Calculated properties

Within r2SCAN, Sr2Mg2Pd (C2/c, monoclinic) is found to have a ⟨q_Bader⟩(Sr) of 1.18 e, a ⟨q_Bader⟩(Mg) of 0.33 e and a ⟨q_Bader⟩(Pd) of -3.01 e.

Cu5Si (Cmmm, orthorhombic) was studied in r2SCAN, where its plasma frequency ω_p equals 7.77 eV, its root mean square (RMS) electron velocity on the Fermi surface equals 9.63 ×10⁵ m/s, its product of resistivity and mean free path equals 8.06 ×10⁻¹⁶ Ω m², its lowest plasma frequency ω_p equals 7.41 eV, its ħω_p (max) equals 8.23 eV and its ρ_0λ along the best axis equals 7.20 ×10⁻¹⁶ Ω m².

AgSe6I2 (P-1) was studied in r2SCAN+rVV10, where its N(E_F) equals 0.53 per eV per atom.

Within r2SCAN, amorphous SiO2/largely crystalline HfO2 with an oxide layer of 75% Nb and 25% Al (remark: a learned potential made the glass) is found to have a ΔV_th of -0.023 V, an added thickness of 3.060 Å and an energy per cation with respect to the bulk crystalline oxide of 0.061 eV.

Within r2SCAN+U, NiFe5O8 (C2/m, monoclinic) is found to have an energy above the hull (EAH) of 0.0 meV per atom and a ρ of 5.23 g/cc.

IrPt2Cu3 (Pmmm, orthorhombic) was studied in PBEsol, where its heat of formation equals -0.01 eV per atom.

Y2Ru2O7 (Fd-3m, cubic) was studied in r2SCAN, where its volume per atom equals 11.9 Å3/atom.

Within HSE06, the neutral nitrogen vacancy (V_N) (next to 3 In and 3 Y) in YSc3In2N6 (P-3m1, trigonal) (supercell size: 36 atoms, reference: pure elements) (remark: doubtful: it includes the strain energy of another functional's geometry) is found to have an energy of formation of 2.99 eV.